Within G0W0+BSE, PtRbO6I (P312, No. 149) (at the lattice parameters of KPtO6I) is found to have an energy of the lowest bright exciton of 3.428 eV.